First-principles data

With r²SCAN, we obtain for Ce2VWN6 [P21/c] an electrons per atom (filled shells, W 5d) of 3.4, a band centre from the Fermi level (filled shells, W 5d) of -4.95 eV, an electrons per atom (filled shells, N 2p) of 3.9 and a band centre from the Fermi level (filled shells, N 2p) of -3.69 eV.
Calculations on intermetallic VGaAl [I4/mmm, no. 139] with r²SCAN yield an electrons per atom (filled shells, V 3d) of 4.0, a band centre from the Fermi level (filled shells, V 3d) of -1.63 eV, an electrons per atom (filled shells, Ga 4s) of 1.1, a band centre from the Fermi level (filled shells, Ga 4s) of -6.96 eV, an electrons per atom (filled shells, Ga 4p) of 2.4 and a band centre from the Fermi level (filled shells, Ga 4p) of -3.29 eV.
Calculations on C10H11CrNO2 [P21/m] with r2SCAN+rVV10 yield an electrons per atom (filled shells, C 2p) of 2.7, a band centre from the valence band top (filled shells, C 2p) of -5.25 eV, an electrons per atom (filled shells, O 2p) of 4.5 and a band centre from the valence band top (filled shells, O 2p) of -6.04 eV.
With r²SCAN, we obtain for tetragonal Cr5Si3 an electrons per atom (filled shells, Cr 3d) of 5.3, a band centre from the Fermi level (filled shells, Cr 3d) of -2.37 eV, an electrons per atom (filled shells, Si 3p) of 2.9 and a band centre from the Fermi level (filled shells, Si 3p) of -4.36 eV.
With r²SCAN, we obtain for intermetallic Zr2TaRu3 [Cmmm, no. 65] an electrons per atom (filled shells, Zr 4d) of 2.9, a band centre from the Fermi level (filled shells, Zr 4d) of -3.34 eV, an electrons per atom (filled shells, Ta 5d) of 3.7, a band centre from the Fermi level (filled shells, Ta 5d) of -3.60 eV, an electrons per atom (filled shells, Ru 4d) of 7.3 and a band centre from the Fermi level (filled shells, Ru 4d) of -3.31 eV.
With r²SCAN, we obtain for FeCoGaGe [F-43m] an electrons per atom (filled shells, Fe 3d) of 7.0, a band centre from the Fermi level (filled shells, Fe 3d) of -2.03 eV, an electrons per atom (filled shells, Co 3d) of 8.1, a band centre from the Fermi level (filled shells, Co 3d) of -1.88 eV, an electrons per atom (filled shells, Ga 4s) of 1.1 and a band centre from the Fermi level (filled shells, Ga 4s) of -7.88 eV.
With r²SCAN, we obtain for NaAgF4 (sodium silver fluoride) [I4/mcm, no. 140] an electrons per atom (filled shells, Ag 4d) of 8.9, a band centre from the valence band top (filled shells, Ag 4d) of -3.02 eV, an electrons per atom (filled shells, F 2p) of 5.6 and a band centre from the valence band top (filled shells, F 2p) of -2.15 eV.
With r²SCAN, we obtain for intermetallic V2Ni8Pd [P-1, no. 2] an electrons per atom (filled shells, V 3d) of 3.9, a band centre from the Fermi level (filled shells, V 3d) of -2.55 eV, an electrons per atom (filled shells, Ni 3d) of 8.8, a band centre from the Fermi level (filled shells, Ni 3d) of -2.06 eV, an electrons per atom (filled shells, Pd 4d) of 9.3 and a band centre from the Fermi level (filled shells, Pd 4d) of -3.92 eV.
Calculations on Zr2AlSi (zirconium aluminum silicide) [Pmmn, no. 59] with r²SCAN yield an electrons per atom (filled shells, Zr 4d) of 3.2, a band centre from the Fermi level (filled shells, Zr 4d) of -1.72 eV, an electrons per atom (filled shells, Al 3p) of 2.3, a band centre from the Fermi level (filled shells, Al 3p) of -2.63 eV, an electrons per atom (filled shells, Si 3p) of 3.0 and a band centre from the Fermi level (filled shells, Si 3p) of -3.10 eV.
With r2SCAN+U+rVV10, we obtain for K3Mn2Cl7 (potassium manganese chloride) [I4/mmm, no. 139] an electrons per atom (filled shells, K 3p) of 6.0, a band centre from the valence band top (filled shells, K 3p) of -12.14 eV, an electrons per atom (filled shells, Mn 3d) of 5.2, a band centre from the valence band top (filled shells, Mn 3d) of -2.52 eV, an electrons per atom (filled shells, Cl 3p) of 5.7 and a band centre from the valence band top (filled shells, Cl 3p) of -1.97 eV.
With r2SCAN+rVV10, we obtain for C10H8BrNO3 [P2_1, no. 4] an electrons per atom (filled shells, N 2p) of 2.5, a band centre from the valence band top (filled shells, N 2p) of -7.09 eV, an electrons per atom (filled shells, Br 4p) of 5.0 and a band centre from the valence band top (filled shells, Br 4p) of -2.50 eV.
Calculations on Ca3AsBr3 [Pm-3m, no. 221] with r2SCAN+rVV10 yield an electrons per atom (filled shells, As 4s) of 1.8, a band centre from the valence band top (filled shells, As 4s) of -9.09 eV, an electrons per atom (filled shells, As 4p) of 5.1, a band centre from the valence band top (filled shells, As 4p) of -0.87 eV, an electrons per atom (filled shells, Br 4p) of 5.7 and a band centre from the valence band top (filled shells, Br 4p) of -4.02 eV.